DFT results

Ni2IrSb (P4/mmm) by r2SCAN meta-GGA → computed band gap 0.00 eV
Sc<sub>6</sub>AsP<sub>2</sub>S<sub>3</sub> (C2/m, No. 12) by r2SCAN meta-GGA → computed band gap 0.00 eV
BaHgS<sub>2</sub> (Pmc2<sub>1</sub>, No. 26), on the r2SCAN+rVV10 structure by G0W0@r²SCAN, plus r²SCAN's shift by spin-orbit coupling → computed band gap 2.21 eV
ZnSbF<sub>5</sub> (C2/c, No. 15) by HSE06 hybrid DFT → computed band gap 5.89 eV
SrCrF<sub>4</sub> (I4/mcm, No. 140) by r²SCAN+U → computed band gap 3.21 eV
Cs<sub>2</sub>Na<sub>2</sub>SeTe (P4mm, No. 99) by HSE06 hybrid DFT → computed band gap 2.82 eV
Y6Ni2N (P21/c) by r2SCAN meta-GGA → computed band gap 0.00 eV
Li<sub>3</sub>Y<sub>2</sub>AcS<sub>6</sub> (C2/m, No. 12) by HSE06 hybrid DFT → computed band gap 3.06 eV
Cr<sub>2</sub>F<sub>7</sub> (Imma, No. 74) by HSE06 hybrid DFT → computed band gap 3.03 eV
celestine (SrSO4) (Pnma) by r2SCAN meta-GGA → computed band gap 6.98 eV
Cu<sub>3</sub>GaCr<sub>8</sub>Se<sub>16</sub> (R3m, No. 160) by r2SCAN meta-GGA → computed band gap 0.00 eV
BaCdOSe (P6<sub>3</sub>mc, No. 186) by DD-RSH-CAM → computed band gap 3.33 eV
KCoTiSe<sub>3</sub> (P2<sub>1</sub>/m, No. 11) by HSE06 hybrid DFT → computed band gap 0.83 eV
NaCdInBr<sub>6</sub> (P312, No. 149) by HSE06 hybrid DFT → computed band gap 3.55 eV
Na<sub>4</sub>Bi<sub>3</sub>MnSe<sub>8</sub> (R-3m, No. 166) by r²SCAN+rVV10 → computed band gap 0.00 eV
Sc2SbAsO6 (R3m), -1.6% biaxial strain in the (10-10) plane by DSH → computed band gap 6.15 eV